| compound | symmetry | case | theory | remark | result | experiment |
|---|---|---|---|---|---|---|
| 4H-SiC | P63mc | started as P63mc | DFT (PBEsol) | - | lowest optical phonon at the zone centre (negative if imaginary) 188.7 cm⁻¹; mean linear thermal expansion coefficient at 300 K 2.284 10⁻⁶/K; thermal expansion coefficient across the c axis at 300 K 2.242 10⁻⁶/K; thermal expansion coefficient along the c axis at 300 K 2.369 10⁻⁶/K; mean Grüneisen parameter at 300 K 0.694; heat capacity at constant pressure at 300 K 27.32 J/(mol K) | linear thermal expansion coefficient = 4 10⁻⁶/K (4H), linear thermal expansion coefficient = 4.2 10⁻⁶/K (4H, in the basal plane), linear thermal expansion coefficient = 4.68 10⁻⁶/K (4H, along c), heat capacity = 27.6 J/(mol K) (4H, 298 K); SiC (phase not stated): Grüneisen parameter = 0.76 (high-temperature value, thermal expansion) |
| LiZrSe2 | P-3m1 | - | r2SCAN meta-GGA | - | vibrational entropy (50 K) 14.8 J/(mol K); vibrational entropy (100 K) 45.6 J/(mol K); vibrational entropy (200 K) 98.8 J/(mol K); vibrational entropy (298 K) 134.8 J/(mol K); vibrational entropy (600 K) 202.4 J/(mol K); vibrational entropy (1000 K) 252.8 J/(mol K) | - |
| Au4Al-based alloy with site fractions of 3/16 Pt on the Au sublattice and 1/4 Sn on the Al sublattice | - | - | r2SCAN meta-GGA | it fails the test of stability | volume change on forming from the elements -2.60 %; heat of formation -0.267 eV/atom; energy above competing phases 0.085 eV/atom | - |
| MoCo2 | Cmcm | - | PBEsol+DMFT | - | electronic heat capacity coefficient γ 10.197 mJ/(mol K²) | - |
| tetragonal Hf2ZrGe2 (hafnium zirconium germanide) | P4/mbm | - | r²SCAN, quasi-harmonic to first order, at constant pressure, with the electrons' part, if any | - | heat capacity at constant pressure at 300 K by r2SCAN 122.0 J/(mol K) | - |
| orthorhombic intermetallic SrMg2Ga4 | Immm | - | r2SCAN meta-GGA | - | energy above hull 45 meV/atom; cohesive energy 2.70 eV/atom; states at Fermi level 0.37 per eV per atom; unenhanced Sommerfeld coefficient 6.09 mJ/(mol K²); density 4.40 g/cm³ | - |
| monoclinic Hf2TiPd4As4 (hafnium titanium palladium arsenide) | Pm | - | r2SCAN meta-GGA | - | energy above hull 5 meV/atom; cohesive energy 4.94 eV/atom; states at Fermi level 0.09 per eV per atom; unenhanced Sommerfeld coefficient 2.4 mJ/(mol K²); density 9.77 g/cm³; formation energy with spin-orbit coupling -0.816 eV/atom | - |
| hexagonal Cs2InF6 (cesium indium fluoride) | P6_3mc | - | r2SCAN meta-GGA | - | energy above hull 93 meV/atom; cohesive energy 3.57 eV/atom; states at Fermi level 1.12 per eV per atom; unenhanced Sommerfeld coefficient 23.67 mJ/(mol K²); density 4.53 g/cm³ | - |
| amorphous germanium-silicon-tellurium (17 at.% Ge, 41 at.% Si and 42 at.% Te) | - | - | r²SCAN+rVV10 | a learned potential made the glass | vibrational entropy at 300 K 4.31 k_B per atom; zero-point energy 36.1 meV/atom | - |
| Nb6Fe7 mu phase | - | - | r2SCAN meta-GGA | - | energy above hull 0.0 meV/atom; cohesive energy 5.51 eV/atom; states at Fermi level 0.80 per eV per atom; unenhanced Sommerfeld coefficient 24.4 mJ/(mol K²); density 8.37 g/cm³ | - |
| orthorhombic SrGaH5 (strontium gallium hydride) | Pnma | - | r2SCAN meta-GGA | - | vibrational entropy (50 K) 14.7 J/(mol K); vibrational entropy (100 K) 39.9 J/(mol K); vibrational entropy (200 K) 78.4 J/(mol K); vibrational entropy (298 K) 109.9 J/(mol K); vibrational entropy (600 K) 186.9 J/(mol K); vibrational entropy (1000 K) 259.7 J/(mol K) | - |
| Li2ZnNi2TiO6 | C2/m | - | harmonic phonons (r²SCAN, with PBEsol+U's Born charges) | - | ratio of the lowest phonon gap's upper edge to its lower (1 if there is no gap) by r2SCAN 1; zero-point energy by r2SCAN 63.7 meV per atom; vibrational entropy at 298 K by r2SCAN 215 J/(mol K); harmonic heat capacity at 298 K by r2SCAN 235 J/(mol K); harmonic heat capacity per volume at 298 K by r2SCAN 3.65 MJ/(m³·K) | - |
| rhombohedral AuInS2 (gold indium sulfide) | R-3m | - | r2SCAN meta-GGA | - | lowest optical phonon at the zone centre (negative if imaginary) 65.42 cm⁻¹; mean linear thermal expansion coefficient at 300 K 5.885 10⁻⁶/K; thermal expansion coefficient across the c axis at 300 K 6.624 10⁻⁶/K; thermal expansion coefficient along the c axis at 300 K 4.406 10⁻⁶/K; mean Grüneisen parameter at 300 K 0.652; heat capacity at constant pressure at 300 K 91.64 J/(mol K) | - |
| Fe3Ga4 with 5/12 of the Ga sublattice occupied by Sb | - | - | r2SCAN meta-GGA | it fails the test of stability | volume change on forming from the elements -12.01 %; heat of formation 0.1167 eV/atom; energy above competing phases 0.2791 eV/atom | - |
| orthorhombic Co2N (dicobalt nitride) | Pnnm | - | r2SCAN meta-GGA | - | specific heat at 300 K 0.495 J/(g K); electrons part of heat capacity 1.5 J/(mol K) | - |
| monoclinic Cu2Ga2TeS3 | C2 | - | r2SCAN meta-GGA | - | isochoric heat capacity (50 K) 56.8 J/(mol K); isochoric heat capacity (100 K) 114.4 J/(mol K); isochoric heat capacity (200 K) 167.2 J/(mol K); isochoric heat capacity (298 K) 183.2 J/(mol K); isochoric heat capacity (600 K) 195.2 J/(mol K); isochoric heat capacity (1000 K) 197.6 J/(mol K) | - |
| rhombohedral intermetallic Co4Ga3Al | R-3m | - | PBEsol+DMFT | - | electronic heat capacity coefficient γ 13.016 mJ/(mol K²) | - |
| tetragonal intermetallic V2CoNi | P4/mmm | - | r2SCAN meta-GGA | - | energy above hull 63 meV/atom; cohesive energy 4.80 eV/atom; states at Fermi level 0.86 per eV per atom; unenhanced Sommerfeld coefficient 8.12 mJ/(mol K²); density 7.86 g/cm³ | - |
| Ca2Cu3Ge | P63/mmc | - | r2SCAN meta-GGA | - | energy above hull 89 meV/atom; cohesive energy 3.57 eV/atom; states at Fermi level 0.44 per eV per atom; unenhanced Sommerfeld coefficient 6.24 mJ/(mol K²); density 5.46 g/cm³ | - |
| La2Pt3Ga5 | Ibam | - | r2SCAN meta-GGA | - | energy above hull 0.0 meV/atom; cohesive energy 4.93 eV/atom; states at Fermi level 0.50 per eV per atom; unenhanced Sommerfeld coefficient 11.8 mJ/(mol K²); density 10.35 g/cm³; formation energy with spin-orbit coupling -1.009 eV/atom | - |
| La(CN2)F | Cmcm | - | r2SCAN meta-GGA | - | isochoric heat capacity (50 K) 16.0 J/(mol K); isochoric heat capacity (100 K) 46.0 J/(mol K); isochoric heat capacity (200 K) 77.5 J/(mol K); isochoric heat capacity (298 K) 91.0 J/(mol K); isochoric heat capacity (600 K) 108.0 J/(mol K); isochoric heat capacity (1000 K) 116.5 J/(mol K) | - |
| orthorhombic CsP4N7 | Pnma | - | r2SCAN meta-GGA | - | vibrational entropy (50 K) 10 J/(mol K); vibrational entropy (100 K) 35 J/(mol K); vibrational entropy (200 K) 96 J/(mol K); vibrational entropy (298 K) 155 J/(mol K); vibrational entropy (600 K) 302 J/(mol K); vibrational entropy (1000 K) 437 J/(mol K) | - |
| orthorhombic nickel monogermanide (NiGe) | - | - | PBEsol+DMFT | - | electronic heat capacity coefficient γ 1.380 mJ/(mol K²) | - |
| rhombohedral intermetallic Ni3Pd3Pt | R-3 | - | r2SCAN meta-GGA | - | energy above hull 36 meV/atom; cohesive energy 4.58 eV/atom; states at Fermi level 0.94 per eV per atom; unenhanced Sommerfeld coefficient 15.47 mJ/(mol K²); density 12.29 g/cm³; formation energy with spin-orbit coupling -0.018 eV/atom | - |